First-principles data

Tl2PbBr4 in Pbam by r²SCAN+rVV10 -> c-axis hole mass mh,c 0.61 m_e, hole eff. mass (a direction) 0.76 m_e, m*h,b 1.5 m_e